Computed values

Ga0.875Al0.125N/In0.0625Al0.8125Ga0.125N, pseudomorphic on GaN(0001) by HSE06 + SOC (remark: this method failed a lab check: barrier for holes) -> ΔEv (first layer relative to the second layer) 0.348 eV
SrZrO3/Ca0.5Sr0.5ZrO3, pseudomorphic on NdScO3(001) by a dielectric-dependent hybrid + SOC -> ΔEv (first layer relative to the second layer) -0.003 eV, calculated Eg(first layer) 5.878 eV, calculated Eg(second layer) 5.998 eV
β-Ga1.75In0.25O3/β-Al0.75In0.5Ga0.75O3, pseudomorphic on β-Al0.75In0.5Ga0.75O3(010) by a dielectric-dependent hybrid + SOC (remark: this method failed a lab check: barrier for holes) -> ΔEv (first layer relative to the second layer) -0.0292 eV
β-Al0.25Ga1.75O3/β-Ga2O3 on β-Al0.25Ga1.75O3(−201) by a dielectric-dependent hybrid + SOC (remark: this method failed a lab check: barrier for holes) -> ΔEv (first layer relative to the second layer) 0.004 eV
KNbO3/PbSnO3, pseudomorphic on LaScO3(001) by a dielectric-dependent hybrid + SOC -> ΔEv (first layer relative to the second layer) -0.368 eV, calculated Eg(first layer) 2.785 eV, calculated Eg(second layer) 3.004 eV
PbTi0.75Hf0.25O3/KSb0.75Ta0.25O3, pseudomorphic on PbTi0.75Hf0.25O3(001) by a dielectric-dependent hybrid + SOC -> ΔEv (first layer relative to the second layer) 1.505 eV, calculated Eg(first layer) 2.509 eV, calculated Eg(second layer) 3.073 eV
AlN/Al0.3125Ga0.6875N on AlN(0001) by HSE06 + SOC (remark: this method failed a lab check: barrier for holes) -> ΔEv (first layer relative to the second layer) -0.621 eV
In0.1875Al0.5625Ga0.25P/AlP0.4375As0.5625, pseudomorphic on AlAs0.4375P0.5625(001) by HSE06 + SOC -> ΔEv (first layer relative to the second layer) -0.071 eV, calculated Eg(first layer) 2.163 eV, calculated Eg(second layer) 2.003 eV
PbSnO3/LaInO3, pseudomorphic on PbSnO3(001) by a dielectric-dependent hybrid + SOC -> ΔEv (first layer relative to the second layer) 0.495 eV, calculated Eg(first layer) 3.003 eV, calculated Eg(second layer) 4.862 eV
Zn0.5Mg0.5S0.125Se0.875/Al0.9375In0.0625As, pseudomorphic on GaAs(110) by HSE06 + SOC -> ΔEv (first layer relative to the second layer) -1.020 eV, calculated Eg(first layer) 2.947 eV, calculated Eg(second layer) 1.897 eV
MgS/In0.6875Ga0.3125As0.1875P0.8125 on GaAs(110) by HSE06 + SOC -> ΔEv (first layer relative to the second layer) -2.40 eV, calculated Eg(first layer) 4.53 eV, calculated Eg(second layer) 1.46 eV
Al0.875Ga0.125N/AlN on AlN(0001) by HSE06 + SOC (remark: this method failed a lab check: barrier for holes) -> ΔEv (first layer relative to the second layer) 0.038 eV
ZnO/Zn0.6875Mg0.3125O, pseudomorphic on GaN(0001) by HSE06 + SOC (remark: this method failed a lab check: barrier for holes) -> ΔEv (first layer relative to the second layer) 0.265 eV
β-Al0.25In0.25Ga1.5O3/β-Al1.5In0.25Ga0.25O3, pseudomorphic on β-Al0.25In0.25Ga1.5O3(010) by a dielectric-dependent hybrid + SOC (remark: this method failed a lab check: barrier for holes) -> ΔEv (first layer relative to the second layer) 0.196 eV
In0.4375Ga0.5625As0.3125Sb0.6875/Zn0.75Hg0.25Te, pseudomorphic on GaSb(110) by HSE06 + SOC -> ΔEv (first layer relative to the second layer) 0.425 eV, calculated Eg(first layer) 0.273 eV, calculated Eg(second layer) 1.288 eV
β-Ga2O3/β-In0.25Al0.75GaO3, pseudomorphic on β-Ga2O3(001) by a dielectric-dependent hybrid + SOC (remark: this method failed a lab check: barrier for holes) -> ΔEv (first layer relative to the second layer) 0.0126 eV
InP/MgS, pseudomorphic on In0.75Ga0.25P(110) by HSE06 + SOC -> ΔEv (first layer relative to the second layer) 2.09 eV, calculated Eg(first layer) 1.43 eV, calculated Eg(second layer) 4.26 eV
β-Ga0.75Al1.25O3/β-Al0.75In0.5Ga0.75O3, pseudomorphic on β-Al0.5Ga1.5O3(010) by a dielectric-dependent hybrid + SOC (remark: this method failed a lab check: barrier for holes) -> ΔEv (first layer relative to the second layer) -0.158 eV
YIn0.25Ga0.75O3/Pb0.5Sr0.5TiO3, pseudomorphic on Pb0.5Sr0.5TiO3(001) by a dielectric-dependent hybrid + SOC -> ΔEv (first layer relative to the second layer) -1.233 eV, calculated Eg(first layer) 5.713 eV, calculated Eg(second layer) 2.560 eV
YGa0.25Sc0.75O3/LaAl0.5Y0.5O3 on SrTiO3(001) by a dielectric-dependent hybrid + SOC -> ΔEv (first layer relative to the second layer) 0.0385 eV, calculated Eg(first layer) 6.86 eV, calculated Eg(second layer) 6.82 eV
β-Ga1.25Al0.75O3/β-In0.25Al0.75GaO3, pseudomorphic on β-Ga1.25Al0.75O3(−201) by a dielectric-dependent hybrid + SOC (remark: this method failed a lab check: barrier for holes) -> ΔEv (first layer relative to the second layer) -0.225 eV
Al0.375Ga0.625N/Al0.6875Ga0.3125N on AlN(0001) by HSE06 + SOC (remark: this method failed a lab check: barrier for holes) -> ΔEv (first layer relative to the second layer) 0.245 eV
Ag0.5K0.5TaO3/Na0.5K0.5TaO3, pseudomorphic on Na0.5K0.5TaO3(001) by a dielectric-dependent hybrid + SOC -> ΔEv (first layer relative to the second layer) 0.311 eV, calculated Eg(first layer) 3.587 eV, calculated Eg(second layer) 3.946 eV
Sr0.5Pb0.5SnO3/Ba0.5Pb0.5Zr0.5Ge0.5O3 on NdScO3(001) by a dielectric-dependent hybrid + SOC -> ΔEv (first layer relative to the second layer) 0.094 eV, calculated Eg(first layer) 3.345 eV, calculated Eg(second layer) 4.425 eV